DFT results

LiSr$_{2}$RuO$_{6}$ [I4/m]
functional: PBE
volume of the unit cell: 245.8 Å³
number of formula units Z: 2

CuAu-ordered GaAlN$_{2}$
functional: r2SCAN+rVV10
cell volume V (4 atoms): 43.44 Å³

LiBiF$_{6}$ [R$\bar{3}$]
functional: PBE
remark: doubtful
volume of the unit cell (hexagonal axes): 355.7 Å³
number of atoms in the cell: 24

Sc4Se5 [I4/m]
functional: r2SCAN
conventional cell volume: 398.3 Å³
number of atoms in the cell: 18

Sn [Cmcm]
functional: PBEsol
unit cell volume: 107.6 Å³
number of atoms in the cell: 4

GaAlSb$_{2}$ [P$\bar{4}$m2]
functional: PET-MAD-S 1.6+D3(BJ) (machine-learned potential)
unit-cell volume: 230.0 Å³
number of atoms in the cell: 8

SnMo2S5Se [Cm]
functional: rVV10
cell volume: 382.5 Å³
number of formula units Z: 2
volume per atom: 21.25 Å³

BaIn$_{3}$Ge [I4mm]
functional: r2SCAN
conventional cell volume (10 atoms): 287.1 Å³
volume per atom: 28.71 Å³